Calculated properties

At the DFT-PBEsol level, Al2CTe in I-42d shows a cell volume per atom of 18.5 Å^3/atom. At the r2SCAN+rVV10 shifted to the HSE06 gap level, InSiTe in R-3m shows a RI at 589 nm (polarization ⊥ c) of 3.64 and an index of refraction along c at a wavelength of 589 nm of 3.88. At the r2SCAN+rVV10 level, InSbTe3 in P21/m shows a real part ε<sub>1</sub> of the complex permittivity for 633 nm light of 18 and an imaginary dielectric function ε<sub>2</sub>(633 nm) of 19. At the hybrid DFT (HSE06) level, Ag<sub>2</sub>ZnSiSe<sub>4</sub> in I-4 shows a calculated direct band gap of 1.97 eV, a calculated band gap in the presence of spin-orbit coupling of 1.92 eV, a crystal density of 5.32 g/cm3 and an energy relative to competing phases of -4 meV atom⁻¹. At the DFT (r2SCAN) level, EuFe2B6 in Immm shows a magnetic moment of 0.00 μB/atom. At the r2SCAN shifted to the HSE06 gap level, sodium lithium cerium sulfide (Na<sub>2</sub>LiCe<sub>3</sub>S<sub>6</sub>) in C2/m shows an E<sub>onset</sub> (direct absorption, α = 1/μm) of 2.86 eV, a calculated excess of the optical onset over the energy gap of 0.02 eV, an E<sub>onset</sub> (direct absorption, α = 10/μm) of 5.24 eV, an α at 589 nm (direct transitions only) of 0.00 per μm and a photovoltaic efficiency limit of a 0.5 μm film from direct optical transitions of 5.7 %. At the r2SCAN+rVV10 level, hexagonal CuAlO<sub>2</sub>(10-10) covered by OsP<sub>2</sub>(101) shows a work of separation per unit area of 0.930 J/m², a shortest nearest-neighbour distance across the interface of 1.70 Å and an interface dipole (ID) of 0.969 eV. At the r2SCAN+rVV10 level, SrCO<sub>3</sub>(100) covered by V<sub>6</sub>C<sub>5</sub>(0001) shows a shortest nearest-neighbour distance across the interface of 2.10 Å and an interface dipole (ID) of 2.16 eV. According to DFT (r2SCAN), niobium vanadium iron boride (Nb<sub>2</sub>VFe<sub>5</sub>B<sub>2</sub>) in P4/mbm has an electric field gradient V<sub>zz</sub> at Nb of 3.03 ×10²¹ V/m², a η of the EFG at Nb of 0.44, a magnitude of the Nb quadrupole coupling constant of 23.4 MHz, a maximum niobium nuclear quadrupole resonance (NQR) frequency of 3.85 MHz, an electric field gradient V<sub>zz</sub> at V of -1.14 ×10²¹ V/m² and a η of the EFG at V of 0.00. At the DFT (r2SCAN) level, LiZn3Ga in Cmcm shows a ΔE<sub>f</sub> of -0.12 eV per atom. At the DFT (r2SCAN) level, CrB-type ZrAl in Cmcm shows an optical absorption per unit volume of a small spherical particle in water between 400 and 700 nm of 15 μm²/μm³ and an optical absorption per unit volume of a small spherical particle in water between 700 and 1350 nm of 6.2 μm²/μm³. At the DFT (r2SCAN) level, Sr<sub>2</sub>Ag<sub>2</sub>In<sub>3</sub> intermetallic in C2/m shows a width of the photon-energy range with hyperbolic dispersion of 0.00 eV and an absorptive part ε<sub>2</sub> of the interband dielectric function averaged from 800 to 2500 nm of 41. According to DFT (r2SCAN), hafnium manganese aluminum silicide (Hf<sub>3</sub>MnAl<sub>3</sub>Si<sub>2</sub>) in P-62m has a N_5d(E<sub>F</sub>) of Hf in states/(eV·Hf atom) of 0.68, a N_3d(E<sub>F</sub>) of Mn in states/(eV·Mn atom) of 0.73, a N_3p(E<sub>F</sub>) of Al in states/(eV·Al atom) of 0.10 and a N_3p(E<sub>F</sub>) of Si in states/(eV·Si atom) of 0.077. According to DFT (r2SCAN), strontium platinum sulfide (SrPt<sub>2</sub>S<sub>4</sub>) in P2<sub>1</sub>/m has a hole effective mass at 4° from [101] of 1.0 m_e, a hole mass along the b-axis of 1.2 m_e and a hole effective mass at 3° from [10−1] of 1.9 m_e. According to r2SCAN+U, gold chromium fluoride (AuCrF<sub>6</sub>) in R-3 has a ΔE<sub>hull</sub> of 80 meV atom⁻¹, a crystal density of 6.02 g/cm3 and a ΔH<sub>f</sub> (incl. SOC) of -2.036 eV per atom. At the r2SCAN+U level, Ba<sub>2</sub>VSi<sub>2</sub>O<sub>8</sub> in P4bm (remark: the magnetic order is undecided) shows a maximum local moment m<sub>max</sub> of 0.72 μ_B, a magnetisation μ<sub>0M</sub> of 0.00 T and an E(lowest non-FM order) − E(FM) of 0.0 meV per magnetic atom.